Computed values

Q: What does revTPSS give for Zr3PtS4Se4 [P3m1, #156] (remark: doubtful: it includes the strain energy of another functional's geometry)?
A: The mixing energy relative to PtSSe and ZrSSe in the P3m1 structure is 72.92 meV per atom.